* ReZnRa₂O₆ (Fm3̄m): r²SCAN closest Re–O contact distance 1.94 Å, closest Zn–O contact distance 2.17 Å, closest Ra–O contact distance 2.91 Å
* Tl2MnV2Te6 (C2/m): r²SCAN+rVV10 closest V–Te contact distance 2.72 Å, closest Mn–Te contact distance 2.73 Å, closest Tl–Te contact distance 3.29 Å
* ScLa₃Ba₃Te₈ (R3̄m): r²SCAN+rVV10 closest Sc–Te contact distance 3.03 Å, closest La–Te contact distance 3.23 Å, closest Ba–Te contact distance 3.41 Å
* AgNa₃Br₄ (Pm3̄m): r²SCAN+rVV10 closest Ag–Br contact distance 2.92 Å, closest Na–Br contact distance 2.92 Å
* ordered Rh₂ZnIn₀.₅Ga₀.₅ (P4/mmm): r²SCAN closest Rh–Ga contact distance 2.59 Å, closest Rh–Zn contact distance 2.59 Å, closest Rh–In contact distance 2.68 Å
* InAuS₂ (Pnma): r²SCAN+rVV10 closest Au–S contact distance 2.29 Å, closest In–S contact distance 2.52 Å
* Fe₂CaSi₄O₁₂ (C2): r²SCAN+U closest Si–O contact distance 1.59 Å, closest Fe–O contact distance 1.90 Å, closest Ca–O contact distance 2.36 Å
* CuYLaSi₃ (Fmmm): r²SCAN closest Cu–Si contact distance 2.28 Å, closest Y–Si contact distance 3.12 Å, closest La–Si contact distance 3.16 Å
* Pb₄Na₁₅ (I4̄3d): r²SCAN closest Na–Pb contact distance 3.23 Å, NN Na–Na separation 3.33 Å
* MoZrCa₂O₆ (P2₁/c): r²SCAN+U closest Mo–O contact distance 2.02 Å, closest Zr–O contact distance 2.06 Å, closest Ca–O contact distance 2.34 Å
* LaZnGa6 (P4/mmm): r²SCAN NN Ga–Ga separation 2.44 Å, closest Zn–Ga contact distance 2.62 Å, closest La–Ga contact distance 3.35 Å
* Fe₄Ca₃Ge₄ (I4̄3m): r²SCAN closest Fe–Ge contact distance 2.39 Å, closest Ca–Ge contact distance 3.08 Å
* Ni2CuZn4 (I4/mmm): r²SCAN closest Cu–Zn contact distance 2.46 Å, closest Ni–Zn contact distance 2.46 Å
* NdSm2Tb5 (Pbam): r²SCAN closest Sm–Tb contact distance 3.58 Å, NN Tb–Tb separation 3.58 Å, closest Nd–Tb contact distance 3.60 Å
* RbMn3O6 (C2/m): r²SCAN+U closest Mn–O contact distance 1.88 Å, closest Rb–O contact distance 2.88 Å
* IrSr₂C (Immm): r²SCAN+rVV10 closest Ir–C contact distance 1.92 Å, closest Sr–C contact distance 2.69 Å